Computed values

formula & space group & case & functional & remark & result \\
\hline
RhIrPt6 & C2/m & - & DFT (r2SCAN) & - & shortest Ir–Pt bond length 2.76 Å; distance between nearest platinum atoms 2.76 Å; shortest Rh–Pt bond length 2.77 Å \\
BaZn(SeO4)2 & R-3 & temperature: 300 K & DFT (r2SCAN) & - & force from third-order IFCs as % of that from second-order IFCs at classical thermal displacements 15; percent of heat-carrying phonon scattering due to four-phonon processes 10; Wigner coherence term as a percentage of total κL 16 \\
Cr(NH3)F3 & Aem2 & - & hybrid DFT (HSE06) & - & size of the largest magnetic moment inside any chromium atomic sphere 2.41 μB \\
RbHgBiBr6 & P312 & - & DFT-PBEsol & - & formation energy from the elements -1.01 eV atom⁻¹ \\
CaMn2SbO4 & C2/c & - & r2SCAN+U & - & atomic volume 13.4 A^3/atom \\
BaTiAs2 & Cmcm & - & MACE-MPA-0+D3(BJ) (machine-learned potential) & - & atomic volume 25.2 A^3/atom \\
K2PrSmS4 & P2/m & - & r2SCAN+rVV10 & 4f levels left out & energy above the convex hull 2 meV per atom; density 3.79 g/cm³ \\
TiCr2NbO8 & C222 & at 6 GPa & DFT (r2SCAN) & - & atomic volume 11.1 A^3/atom \\
Fe2O2(TeO3) & P21/c & - & r2SCAN+U & - & mean vibrational wavenumber of the Fe sublattice 245 cm^-1; mean vibrational wavenumber of the Te sublattice 181 cm^-1; mean vibrational wavenumber of the O sublattice 427 cm^-1 \\
Ba2ScO3F & I4mm & hole transport & HSE06+SOC & - & S at carrier concentration 1e+18 cm⁻³ and T = 900 K 786 μV K⁻¹; S at carrier concentration 1e+19 cm⁻³ and T = 900 K 588 μV K⁻¹; S at carrier concentration 1e+20 cm⁻³ and T = 900 K 390 μV K⁻¹; S at carrier concentration 1e+21 cm⁻³ and T = 900 K 203 μV K⁻¹ \\
YSnF7 & P21 & - & DFT (r2SCAN) & - & conduction-band Fröhlich electron–phonon coupling constant 4.82; electron polaron stabilization energy 248 meV; m*_pol (electron) 2.9 m₀; hole Fröhlich parameter αh 24.7; mean LO phonon frequency ωLO 48 meV \\
Ta4NbVN6 & P-6 & neutral missing Ta atom (site 2 of 3), pure-element reservoirs, 36-atom supercell & DFT (r2SCAN) & - & energy of formation 5.13 eV \\
Mn3WN4 & Pmn21 & - & DFT (r2SCAN) & - & max. atomic moment 3.74 μB; Js 0.00 T; FM stabilisation energy against the most favourable competing order -276 meV per magnetic atom \\
Sr2S & P4/nmm & - & r2SCAN+rVV10 & - & energy above the convex hull 76 meV per atom; cohesive energy per atom 3.91 eV atom⁻¹; density 3.16 g/cm³ \\
BiFe2CrO6 & R3 & - & r2SCAN+U & - & modulus of elasticity in shear 70 GPa; E-modulus 185 GPa \\
Ti4SnC2P & P-6m2 & - & DFT (r2SCAN) & - & Bader partial charge averaged over Ti sites 1.57 e; Bader partial charge averaged over Sn sites -0.87 e; Bader partial charge averaged over C sites -2.04 e; Bader partial charge averaged over P sites -1.34 e \\